According to r²SCAN, Pd2Pt2P in Ccc2 has a density of electronic states at ε_F of 0.55 per eV per atom. According to r²SCAN, Hf3Co in Imm2 has a Hf 5d partial density of states at the Fermi level per eV per Hf atom of 0.78 and a Co 3d partial density of states at the Fermi level per eV per Co atom of 0.41. According to HSE, the ordered Zr0.5Ti0.5O2(100) surface in P-42_1m (4.7 Å film) has a CBM depth below vacuum of 3.58 eV. At the r²SCAN level, Ra2As6O11 in P1 shows a computed minimum direct energy gap of 3.84 eV and a computed energy gap including spin-orbit interaction of 3.81 eV.